AuCoIn₂ (Cmmm, orthorhombic) by WC (remark: doubtful; another spin order may be lower) => net moment 0.87 μB/formula unit
LuMn₁₂P₇Sc (Pm, monoclinic) by PBE (remark: another spin order may be lower) => net moment 4.89 μB/formula unit
CuInS₅Zn₃ (P1, triclinic) by r2SCANh => net moment 0.00 μB/formula unit
CdGeMn₂O₆ (P3̄m1, trigonal) by optB88-vdW (remark: another spin order may be lower) => net moment 6.75 μB/formula unit
GaReSi (P4/nmm, tetragonal) by PBE => net moment 0.00 μB/formula unit
Ba₃Rb₂S₆U (C2/m, monoclinic) by r2SCAN+rVV10 => net moment 0.00 μB/formula unit
quartz-type BO₄P by r2SCAN+rVV10 => net moment 0.00 μB/formula unit
BaMn3Ti18O38 (R-3) by r2SCAN+U (remark: the magnetic order is undecided) => net moment 11.00 μB/formula unit
Ni₃O₈Zn₂ (C2/m, monoclinic) by r2SCAN+U => net moment 0.00 μB/formula unit
IrMgMnPt (F4̄3m, cubic) by PBEsol (remark: not the ground state) => net moment 4.07 μB/formula unit
Ni5Pt10CuZn3Al (Pm) by r2SCAN => net moment 6.0 μB/formula unit
SbTe₃Th₄ (Pm3̄m, cubic) by PBEsol => net moment 0.00 μB/formula unit
CuCrO2 (R-3m) by r2SCAN+U => net moment 0.00 μB/formula unit
AsF₆Rb₃ (C2/m, monoclinic) by r2SCAN => net moment 0.00 μB/formula unit
YZn2MoO6 (P21/c) by r2SCAN => net moment 0.00 μB/formula unit
Ag₂CoGeO₄ (Pc, monoclinic) by r2SCAN => net moment 0.00 μB/formula unit
Zn2Ru(CN)6 (P-31m) by r2SCAN => net moment 0.00 μB/formula unit
Cr₂CsEuO₈ (P3̄m1, trigonal) by r2SCAN => net moment 6.0 μB/formula unit
CN₃Zr₄ (R3̄m, rhombohedral) by PBEsol => net moment 0.00 μB/formula unit
Ni₂S₂Te (P3, trigonal) by r2SCAN+rVV10 => net moment 0.3 μB/formula unit
Y4HfN5 (P-3m1) by r2SCAN => net moment 0.00 μB/formula unit
RuRhCo4 (C2/m) by r2SCAN (remark: another spin order may be lower) => net moment 9.83 μB/formula unit
MnPt₆Si (P4/mmm, tetragonal) by RPBE (remark: not the ground state) => net moment 0.00 μB/formula unit
BaNi₂O₈Si₂ (P1̄, triclinic) by r2SCAN+U => net moment 0.00 μB/formula unit
KMn₂N₂ (I4/mmm, tetragonal) by r2SCAN (remark: the magnetic order is undecided) => net moment 0.00 μB/formula unit
C₁₆H₂₈CuN₂O₂ (C2/c, monoclinic) by mBEEF (remark: another spin order may be lower) => net moment 1.00 μB/formula unit
NbO₄Ru (Cmmm, orthorhombic) by PBE => net moment 1.01 μB/formula unit
NbSe₂ (C2/m, monoclinic) by r2SCAN+rVV10 => net moment 0.00 μB/formula unit
Cd₈Cs₁₆OTe₁₅ (Pmn2₁, orthorhombic) by r2SCAN+rVV10 => net moment 0.00 μB/formula unit
O3-CrNaO₂ (R3̄m, rhombohedral) by HSE06 => net moment 0.00 μB/formula unit
Ga₂U (P6/mmm, hexagonal) by PBEsol+SOC (remark: doubtful: the cell's symmetry or starting geometry may have kept it from a lower structure; other calculations of this phase find no net moment) => net moment 1.84 μB/formula unit
AgAuNi₈ (P2/m, monoclinic) by PBEsol (remark: another spin order may be lower) => net moment 4.85 μB/formula unit